First-principles data

monoclinic HfTiS₂Se₂ (space group C2/m), 2D slab, 4 layers by r²SCAN+D3(BJ) => cleaving energy 0.40 J/m²
rhombohedral NaGeCl₃ (space group R3c), +1.5% biaxial strain in the (0001) plane by PBEsol => frequency of the lowest Γ-point optical mode (negative values denote imaginary frequencies) 46.13 cm-1, one-third of the trace of the high-frequency dielectric tensor 3.317, static refractive index n(0) averaged over directions 1.821, birefringence Δn (n_e − n_o) -0.018
tetragonal SrCuAg (space group I4̄m2) by r2SCAN => hyperbolic window width 0.00 eV, average interband ε₂ between 800 and 2500 nm 24
cubic LiZrRuSb (space group F4̄3m) by SCAN+rVV10 => volume per atom 16.3 Å³ per atom